{"formula": "zirconium hafnium tantalum titanium oxide glass (Hf/(Zr+Hf+Ta+Ti) = 0.28, Ta/(Zr+Hf+Ta+Ti) = 0.23, Ti/(Zr+Hf+Ta+Ti) = 0.18)", "xc": "r2SCAN+rVV10", "remark": "a learned potential made the glass; this method failed its lab check; its conductivities tend to be low", "Allen-Feldman thermal conductivity (600 K) [W/(m K)]": 1.03}
{"formula": "Ge–As–Se glass (17 at.% Ge, 28 at.% As and 55 at.% Se)", "xc": "r2SCAN+rVV10", "remark": "a learned potential made the glass; this method failed its lab check; its conductivities tend to be low", "Allen-Feldman thermal conductivity (600 K) [W/(m K)]": 0.146}
{"formula": "amorphous Zr65Ti35 oxide", "xc": "r2SCAN+rVV10", "remark": "a learned potential made the glass; this method failed its lab check; its conductivities tend to be low", "Allen-Feldman thermal conductivity (100 K) [W/(m K)]": 0.489, "Allen-Feldman thermal conductivity (150 K) [W/(m K)]": 0.713, "Allen-Feldman thermal conductivity (200 K) [W/(m K)]": 0.875, "Allen-Feldman thermal conductivity (250 K) [W/(m K)]": 0.990, "Allen-Feldman thermal conductivity (400 K) [W/(m K)]": 1.17, "Allen-Feldman thermal conductivity (500 K) [W/(m K)]": 1.23}
{"formula": "niobium titanium silicon oxide glass (Ti/(Nb+Ti+Si) = 0.38, Si/(Nb+Ti+Si) = 0.15)", "xc": "r2SCAN+rVV10", "remark": "a learned potential made the glass; this method failed its lab check; its conductivities tend to be low", "Allen-Feldman thermal conductivity (100 K) [W/(m K)]": 0.418, "Allen-Feldman thermal conductivity (150 K) [W/(m K)]": 0.580, "Allen-Feldman thermal conductivity (200 K) [W/(m K)]": 0.695, "Allen-Feldman thermal conductivity (250 K) [W/(m K)]": 0.780, "Allen-Feldman thermal conductivity (400 K) [W/(m K)]": 0.927, "Allen-Feldman thermal conductivity (500 K) [W/(m K)]": 0.976}
{"formula": "aluminum hafnium yttrium oxide glass (Hf/(Al+Hf+Y) = 0.2, Y/(Al+Hf+Y) = 0.07)", "xc": "r2SCAN+rVV10", "remark": "a learned potential made the glass; this method failed its lab check; its conductivities tend to be low", "Allen-Feldman thermal conductivity (100 K) [W/(m K)]": 0.423, "Allen-Feldman thermal conductivity (150 K) [W/(m K)]": 0.648, "Allen-Feldman thermal conductivity (200 K) [W/(m K)]": 0.825, "Allen-Feldman thermal conductivity (250 K) [W/(m K)]": 0.958, "Allen-Feldman thermal conductivity (400 K) [W/(m K)]": 1.18, "Allen-Feldman thermal conductivity (500 K) [W/(m K)]": 1.26}
{"formula": "amorphous Sb45Ge25Te16Se14", "xc": "r2SCAN+rVV10", "remark": "a learned potential made the glass; this method failed its lab check; its conductivities tend to be low", "Allen-Feldman thermal conductivity (100 K) [W/(m K)]": 0.149, "Allen-Feldman thermal conductivity (150 K) [W/(m K)]": 0.155, "Allen-Feldman thermal conductivity (200 K) [W/(m K)]": 0.158, "Allen-Feldman thermal conductivity (250 K) [W/(m K)]": 0.159, "Allen-Feldman thermal conductivity (400 K) [W/(m K)]": 0.160, "Allen-Feldman thermal conductivity (500 K) [W/(m K)]": 0.161}
{"formula": "IZO glass (In:Zn = 50:50)", "xc": "r2SCAN+rVV10", "remark": "a learned potential made the glass; this method failed its lab check; its conductivities tend to be low", "Allen-Feldman thermal conductivity (600 K) [W/(m K)]": 0.892}
{"formula": "SiCaON glass (28.8 at.% Si, 9.6 at.% Ca, 50.5 at.% O and 11.1 at.% N)", "xc": "r2SCAN+rVV10", "remark": "a learned potential made the glass; this method failed its lab check; its conductivities tend to be low", "Allen-Feldman thermal conductivity (600 K) [W/(m K)]": 1.06}